formula; symmetry; functional; optical absorption per unit volume of a small spherical particle in water between 400 and 700 nm [μm²/μm³]; optical absorption per unit volume of a small spherical particle in water between 700 and 1350 nm [μm²/μm³]
hexagonal CMgZr2; P63/mmc, hexagonal; r²SCAN; 21; 6.7
cubic Ir7Si; Fm-3m, cubic; r²SCAN; 8.5; 3.2